First-principles data

Rh2As (space group Fm-3m)
functional: DFT-r2SCAN
phonon energy below which half of the resistivity at 77 K lies: 15 meV

CdCuSm (space group No. 189)
functional: DFT-r2SCAN
phonon energy below which half of the resistivity at 77 K lies: 9.3 meV

InN2Sc3 (space group No. 194)
functional: DFT-r2SCAN
phonon energy below which half of the resistivity at 77 K lies: 11 meV